According to HSEsol, V3AsN (Cmcm) has a theoretical electronic band gap of 0.00 eV. Measurements on it find a band gap of 0 eV (filled Re3B type, a metal, no gap). At the DFT (r2SCAN) level, CaCrIrO6 (P-31c) shows a CBM effective mass of 3.30 m_e. At the AM05 level, SrHSeBr (P63mc) shows a B0 of 19 GPa. At the DFT (r2SCAN) level, MnNiPtAl (F-43m, cubic) shows a free-carrier plasma frequency of 6.73 eV, an rms electron group velocity at EF of 6.18 ×10⁵ m/s, a figure of merit ρ0λ of 7.99 ×10⁻¹⁶ Ω m² and a spin polarization of the current of 52 %. At the r²SCAN with HSE06 band edges level, Si_Al in TiFeIrAl (F-43m, cubic) (in the growth regime where the defect forms most readily) shows an energy of defect formation with the Fermi level at the gap centre of 0.54 eV. According to DFT (r2SCAN), Ca2EuRuO6 (Pc) has a theoretical lowest direct bandgap of 0.32 eV. According to DFT (r2SCAN), Na2In2SiS6 (Cc, monoclinic) has a Froehlich coupling parameter of the electron polaron of 1.53, an Eb (electron polaron) of 47 meV, a m*_pol (electron) of 0.53 m_e and an average longitudinal optical (LO) phonon energy of 30 meV. According to DFT (r2SCAN), Ag4SnSb (P4/mmm, tetragonal) (ε_biax = +0.5% in the (110) plane) (remark: without LO-TO splitting) has a highest phonon wavenumber at q = 0 (without LO–TO splitting) of 145 1/cm.